Calculations on the (11-20) surface of BaZnMnF6 in P312 (ending in F over F and F, from the bulk band edges) with HSE yield a surface EA of 1.88 eV. With r²SCAN, we obtain for Pt2ScSn2V(011) in Pmn2_1 (outermost layer Pt0.5Sn (out of ScPtSn), subsurface VPtSn, from the bulk band edges) a surface EA of 4.14 eV.